compound; symmetry; case; theory; remark; result
C7H9AgF4O4S2; P-1; -; r2SCAN+rVV10; -; theoretical band gap 3.2 eV
Ba2OSe; Pmn21; Se_i; DFT-HSE06; further charges may be stable; "transition level above valence band (0/-2) 1.88 eV; transition level below conduction band (0/-2) 1.02 eV"
AgIn8Pt6; R-3; -; DFT-r2SCAN; -; "mean Bader charge (Pt) -1.07 e; mean Bader charge (Ag) 0.10 e; mean Bader charge (In) 0.79 e"
Ni3(O2)4; R-3; -; r2SCAN+U; -; "electrons per atom (filled shells, Ni 3d) 8.2; band centre from the Fermi level (filled shells, Ni 3d) -3.73 eV; electrons per atom (filled shells, O 2p) 4.4; band centre from the Fermi level (filled shells, O 2p) -5.01 eV"